Simulation summary

| compound | symmetry | functional | remark | undoped Seebeck coefficient with scattering by density of states (600 K) [μV/K] | undoped Seebeck coefficient with scattering by density of states (900 K) [μV/K] |
|---|---|---|---|---|---|
| Sr2Ca2BiSbO | I4mm, #107 | r2SCAN+SOC | The undoped crystal's own electrons and holes change the coefficient by 10 μV/K or more up to 10¹⁸ per cm³ at 900 K, and the second set's often at heavier doping and lower temperature too. Those values hang on the gap, and on giving electrons and holes the same relaxation time. r2SCAN usually makes a gap too narrow. HSE06 gives these bands a gap of 0.90 eV | -361 | -262 |